Computed values

Calculations on CuP3O9 (Cc) with r²SCAN and HSE06 yield a static permittivity of 7.5.
With hybrid DFT (HSE06), we obtain for Na2LiVBr6 (R3) a calculated least direct gap of 2.62 eV.
Calculations on Ba2CaSnSe4 (P2/m) with r²SCAN+rVV10 (remark: has imaginary modes) yield a most imaginary phonon frequency of -33 cm-1, a highest phonon frequency of 212 cm-1 and a highest longitudinal phonon frequency at gamma of 212 cm-1.
Calculations on a random alloy of YSi0.75Co0.25 (Cmcm) with DFT (r2SCAN) yield a mixing energy of 18.0 meV/atom, an interaction parameter of 0.192 eV per shared site, a density of 4.76 g/cm³ and a volume above Vegard's law of 1.1 %.
With a dielectric-dependent hybrid+SOC, we obtain for a Ca0.5Pb0.5GeO3/calcium hafnate heterostructure (substrate: LaGaO3(001)) (remark: this method failed a lab check: barrier for electrons) an electron barrier from the first layer into the second of 3.789 eV.
Calculations on CrFeCo2 (P4/mmm) with DFT (r2SCAN) yield an interband ε2 (0.5 eV) of 32, an interband ε2 (0.75 eV) of 19, an interband ε2 (1 eV) of 27, an interband ε2 (1.25 eV) of 48, an interband ε2 (1.5 eV) of 48 and an interband ε2 (2 eV) of 40.
With DFT (r2SCAN), we obtain for VAl2 (I41/amd) a states at the Fermi level of 0.45 per eV per atom.
With DFT (r2SCAN), we obtain for GeSi64 (P-43m) a calculated band gap of 0.00 eV.
With DFT (r2SCAN), we obtain for AgInSTe (I212121) a volume of 28.9 Å³/atom.
With r²SCAN with HSE06 band edges, we obtain for a vacancy on the P sublattice (V_P) in In3GaP4 (P-43m) (remark: further charges may be stable) a zero phonon line (hole capture at charge -1) of 1.06 eV, a relaxation energy (hole capture at charge -1) of 0.51 eV, a mean phonon energy (hole capture at charge -1) of 13 meV, a lower bound on the Huang Rhys factor (hole capture at charge -1) of 38.9, a classical barrier to nonradiative capture (hole capture at charge -1) of 0.15 eV and an emission peak if radiative (hole capture at charge -1) of 0.55 eV.
Calculations on Rb2Ti6O13 (C2/m) (300 K) with DFT (r2SCAN) yield a frequency below which heat is carried (50%) of 69 cm-1 and a frequency below which heat is carried (90%) of 301 cm-1.
With DFT (r2SCAN), we obtain for Pd6CuGa2 (P42/mnm) an electrons per atom (filled shells, Ga 4p) of 2.1 and a band centre from the Fermi level (filled shells, Ga 4p) of -3.89 eV.
With PBEsol+SOC, we obtain for Y2Ir2Cu (Immm) a superconducting gap of 0.17 meV, a gap spread of 68 %, a London penetration depth of 69 nm, a coherence length of 290 nm, a Sommerfeld coefficient with phonon enhancement of 13 mJ/(K² mol of formula units) and a states of both spins at Fermi level of 0.72 per eV per atom.
With r²SCAN with HSE06 band edges, we obtain for a Pm substitutional on Mg (Pm_Mg) in MgHf2O5 (Cmcm) (under the most favorable growth conditions for the defect) a formation energy with Fermi level at valence band top (charge +1) of -3.65 eV, a formation energy with Fermi level at valence band top (charge -1) of 7.49 eV, a formation energy with Fermi level at valence band top (charge -2) of 13.31 eV and a formation energy with Fermi level at valence band top (charge -3) of 19.53 eV.
Calculations on holes in CaSi7N10 (Pc) with r²SCAN+SOC yield a Seebeck coefficient at 900 K (doping 1e+18 per cm³) of 804 μV/K, a Seebeck coefficient at 900 K (doping 1e+19 per cm³) of 605 μV/K, a Seebeck coefficient at 900 K (doping 1e+20 per cm³) of 407 μV/K and a Seebeck coefficient at 900 K (doping 1e+21 per cm³) of 212 μV/K.
With DFT (r2SCAN), we obtain for CoNi3Si8 (Pm-3m) an absorption of a small sphere in water (400 to 700 nm) of 7.7 μm²/μm³ and an absorption of a small sphere in water (700 to 1350 nm) of 9.7 μm²/μm³.